DFT results

Re on top of InP (110) | r²SCAN | specific interface energy γ_i: 1.10 J/m2
Re on top of Ga2AsP (001) | r²SCAN | specific interface energy γ_i: 1.47 J/m2